Calculated properties

| Compound | Symmetry | Theory | Pressure coefficient of the highest zone-center phonon frequency [cm⁻¹ per GPa] | Mode Grüneisen parameter of the highest-frequency zone-center phonon | Pressure coefficient of the highest-frequency Raman mode [cm⁻¹ per GPa] | min. mode Gruneisen parameter at Γ (wavenumbers over 50 cm⁻¹) | Bulk modulus from hydrostatic compression [GPa] | Highest Γ-point phonon frequency without LO–TO splitting [1/cm] |
|---|---|---|---|---|---|---|---|---|
| cubic Ni₂GaO₄ | Fd3̄m | r2SCAN | 5.08 | 1.58 | 5.08 | -0.72 | 214 | 689 |